Y(SO4)(OH) (yttrium hydroxide sulfate) (space group P21/c, No. 14), (011) facet, top layer O (out of SO), then O (out of YO), a half layer of H, Y (out of YO), 2 O, S (out of SO) and 2 O, from the bulk band edges by HSE06 → valence band maximum below the vacuum level 8.50 eV
Ag2BeSnS4 (space group I-4, No. 82), vacant S site by HSE06 → E(+2/0) - E_VBM 0.42 eV, E_CBM - E(+2/0) 1.65 eV
Y3Ru2ZnN (space group Fd-3m, No. 227) by r2SCAN → magnetic moment 0.00 Bohr magnetons per atom
CaMgPtSn (space group Cmc21, No. 36) by r2SCAN → first-neighbor distance r(Mg–Pt) 2.71 Å, first-neighbor distance r(Pt–Sn) 2.72 Å, first-neighbor distance r(Ca–Pt) 2.93 Å